First-principles data

1. hexagonal CoNb<sub>4</sub>S<sub>8</sub> (space group #194), (0001) face, terminated by half a layer of Co, with 4 S beneath: r2SCAN magnetization integrated within the sphere around each topmost Co atom 1.95 Bohr magnetons
2. tetragonal Ti<sub>10</sub>ZnSb<sub>5</sub> (space group #97): r2SCAN Drude plasma energy ħΩ_p 2.09 eV, rms electron group velocity at E<sub>F</sub> 1.93 ×10⁵ m/s, resistivity–mean free path product (ρλ) 24.4 ×10⁻¹⁶ Ω m², minimum unscreened plasma frequency 1.54 eV, ω<sub>p</sub>,max 2.89 eV, electrical resistivity times electron mean free path (ρ·λ) for transport along the best axis 14.3 ×10⁻¹⁶ Ω m²
3. LiAlGe (space group F-43m), at 600 K: r2SCAN cubic-to-harmonic force ratio in percent at classical thermal displacements 27, percent 4-phonon contribution to τ⁻¹ of heat-carrying phonons 9, percentage contribution of tunneling to thermal conductivity 2
4. Ga2AsSe4 (space group P4/nnc): r2SCAN + spin-orbit coupling SOC-induced valence-band spin splitting 0.00 meV, linear spin-splitting coefficient for holes 0.00 eV Å, conduction-band spin splitting 0.00 meV, conduction band spin splitting parameter α<sub>c</sub> 0.00 eV Å